First-principles data

Q: What does HSE06 give for the (100) surface of Pd4AuSn (C2/m) (12.5 Å film)?
A: The electron work function is 4.39 eV.

Q: What does r²SCAN give for cubic Cu28SiO4 (P-43m, No. 215)?
A: The net magnetization is 0.00 μB per atom.

Q: What does r2SCAN+U give for rhombohedral CoIn2SnO6 (R3, No. 146)?
A: The magnitude of the Co spin magnetic moment with spin-orbit coupling is 2.61 Bohr magnetons.

Q: What does r2SCAN+U give for rhombohedral Bi2MgMnO6 (R3, No. 146)?
A: The unsigned quadrupole coupling constant (QCC) of Mn is 4.08 MHz and the highest NQR transition frequency for Mn is 1.22 MHz.

Q: What does optB88-vdW give for Bi12TiO20 (I23)?
A: The formation energy per atom is -1.56 eV/atom.

Q: What does r²SCAN give for monoclinic Ag5Ga2Al4 (C2/m, No. 12)?
A: The interband contribution to ε2 at 3 eV is 10 and the interband contribution to ε2 at 5 eV is 3.1.

Q: What does HSE06 give for rhombohedral InBiS2 (R-3m, No. 166) (+2.4% biaxial strain in the (0001) plane, other dimensions held)?
A: The calculated band gap Eg is 0.00 eV.

Task: estimate the r²SCAN result for orthorhombic ReFeP (Pnma, No. 62).
Answer: rhenium 5d occupation number per atom 6.0, occupied Re 5d band centre relative to EF -3.63 eV, iron 3d occupation number per atom 7.0, occupied Fe 3d band centre relative to EF -2.57 eV, phosphorus 3p occupation number per atom 3.5 and occupied P 3p band centre relative to EF -6.57 eV

Task: estimate the r2SCAN+U result for orthorhombic Na2CoGeO4 (Pmn21, No. 31).
Answer: calculated minimum direct band gap 2.27 eV

Q: What does r2SCAN+rVV10 give for AgMg2ScS4 (Cmmm)?
A: The density ρ is 3.72 g cm⁻³, the formation energy ΔEcp relative to the most competing phases is 30 meV/atom and the atomisation energy per atom is 4.45 eV/atom.

Task: estimate the r2SCAN+U result for rhombohedral cobalt orthogermanate (R-3m, No. 166).
Answer: net magnetization 0.00 μB per atom

Task: estimate the r2SCAN+rVV10 result for trigonal Cs2PtAs2S6 (P-3, No. 147).
Answer: electron effective mass mn* (density of states) 2.3 m₀, Nc at 300 K 8.7e+19 cm^-3, energy separation to the next conduction band 0.95 eV, mh 1.6 m₀, valence band DOS mass 2.1 m₀ and 300 K effective density of valence-band states NV 7.5e+19 cm^-3

Q: What does r2SCAN+rVV10 give for GdAgTe2 (P-421m)?
A: The largest local spin moment inside an integration sphere is 7.02 Bohr magnetons and the energy of the most stable non-altermagnetic spin configuration with respect to the most stable altermagnetic one is -1.4 meV per magnetic atom.

Task: estimate the r²SCAN result for In in place of Si at the interface of C49-TiSi2(021) on Si(110) (0.6×10¹⁴ per cm²) (remark: the contact is strongly strained; the reference site may not be converged; an idealized interface; this method failed its lab check).
Answer: interfacial segregation energy (Si bulk reference) -1.32 eV and segregation energy from bulk C49-TiSi2 -0.82 eV

Task: estimate the MACE-MPA-0 (machine-learned potential) result for Ru2Ni3 (C2/m).
Answer: maximum phonon frequency at Γ (simulation cell) 254.6 cm⁻¹

Task: estimate the SCAN result for monoclinic Ta2NbSbO10 (Cm, No. 8) (remark: doubtful).
Answer: hole eff. mass (directional harmonic avg.) 2.074 m₀